DFT results

- glassy Hf0.63Ti0.27Ta0.1O2.05: r2SCAN+rVV10 (remark: a learned potential made the glass) average Born effective charge of Hf 5.17 e, average Born effective charge of O -2.52 e, average Born effective charge of Ta 6.07 e, average Born effective charge of Ti 4.87 e
- In2TeSe in P4mm: r2SCAN+rVV10 shear modulus G 14.7 GPa, Young's modulus of elasticity 39.6 GPa, Poisson's ratio σ 0.34, theoretical density 6.58 g/cm3, bulk modulus under hydrostatic loading 35.7 GPa, elastic anisotropy index Aᵁ 1.6
- MnPSe3 in C2/m, no. 12: r2SCAN+rVV10 root-mean-square displacement of Mn along one axis at 0 K 0.054 Å, root-mean-square displacement of P along one axis at 0 K 0.047 Å, root-mean-square displacement of Se along one axis at 0 K 0.045 Å
- Hf2TiTe6, neutral Hf vacancy in a sheet, 27-atom cell: HSEsol (remark: doubtful) density of electronic states g(E) within roughly 0.4 eV on either side of the Fermi level 0.317 states/eV per atom
- Ag4Cu4Ir in I4/mmm, no. 139: r²SCAN E_f 0.23 eV per atom
- FO3Tc in P2_1/c, no. 14, conduction electrons: r2SCAN with spin–orbit coupling Seebeck coefficient at 600 K and a carrier concentration of 1e+18 cm⁻³ -785 uV/K, Seebeck coefficient at 600 K and a carrier concentration of 1e+19 cm⁻³ -587 uV/K, Seebeck coefficient at 600 K and a carrier concentration of 1e+20 cm⁻³ -389 uV/K, Seebeck coefficient at 600 K and a carrier concentration of 1e+21 cm⁻³ -195 uV/K
- B2F2O3Sn in P31m, no. 157: r²SCAN (remark: signs depend on the cell's orientation) linear EO (Pockels) coefficient r33 4.90 pm/V, linear EO (Pockels) coefficient r51 2.31 pm/V, linear EO (Pockels) coefficient r13 1.93 pm/V, linear EO (Pockels) coefficient r11 0.30 pm/V
- amorphous Ge40Te39S21: r2SCAN+rVV10 (remark: a learned potential made the glass) density (d) 4.739 g/cm3, Young's modulus of elasticity 25.338 GPa, mean coordination number ⟨r⟩ 2.810, mean nearest-neighbour bond distance 2.527 Å, energy of formation ΔE_f -0.045 eV per atom
- (110) Fe3Ga2 surface in C2/m, no. 12: r²SCAN surface energy per unit area 1.71 J/m^2
- Hg4SSe3 in Amm2, no. 38: PET-OMat-S (machine-learned potential) ω_max(Γ) of the simulation cell 216.5 cm^-1, mixing enthalpy with respect to P42/mnm HgS and P42/mnm HgSe 4.184 meV per atom
- CdO2Zn in P-6m2, no. 187: r²SCAN ω_max(Γ) of the simulation cell 566.2 cm^-1
- AgF in Pm-3m, no. 221, mobile holes (h⁺): HSE06 with spin–orbit coupling Seebeck coefficient at room temperature and a carrier concentration of 1e+18 cm⁻³ 732 uV/K, Seebeck coefficient at room temperature and a carrier concentration of 1e+19 cm⁻³ 535 uV/K, Seebeck coefficient at room temperature and a carrier concentration of 1e+20 cm⁻³ 341 uV/K, Seebeck coefficient at room temperature and a carrier concentration of 1e+21 cm⁻³ 166 uV/K
- As2BaCaZn in Cmc2_1, no. 36: r2SCAN+rVV10 root mean square displacement (RMSD) of Ba along the crystallographic a axis at 298 K 0.098 Å, root mean square displacement (RMSD) of Ba along the crystallographic b axis at 298 K 0.096 Å, rms displacement of Ba along c at 298 K 0.127 Å, root mean square displacement (RMSD) of Ca along the crystallographic a axis at 298 K 0.094 Å, root mean square displacement (RMSD) of Ca along the crystallographic b axis at 298 K 0.108 Å, rms displacement of Ca along c at 298 K 0.089 Å
- Mg14NiGa in Amm2: r²SCAN ħω_p (intraband, unscreened) 4.95 eV, smallest eigenvalue of the unscreened plasma frequency tensor 4.86 eV, lowest plasmon frequency 11.47 eV, plasmonic figure of merit −ε′/ε″ at 633 nm 1.7, opaque-surface solar absorptance α_sol 17 %, visible light transmission (VLT) through a 10 nm film 18 %
- Cu2Al2SeS3 in C2, Al vacancy: r2SCAN with HSE06 band edges (remark: further charges may be stable) number of unpaired spins in charge state 0 1, number of unpaired spins in charge state -1 2, number of unpaired spins in charge state -2 1, number of unpaired spins in charge state -3 0.00
- beta-LiSn: r²SCAN density of states at the Fermi energy 0.24 per eV per atom